DFT results

Q: What does r2SCAN with spin–orbit coupling give for the Ta-Co-In compound Ta2Co2In in P4/mbm?
A: The orbital moment of Ta for c-axis magnetisation is -0.003 μB, the orbital moment of Co for c-axis magnetisation is 0.058 μB, the orbital magnetic moment of tantalum with spins along the a axis is 0.001 μB and the orbital magnetic moment of cobalt with spins along the a axis is 0.064 μB.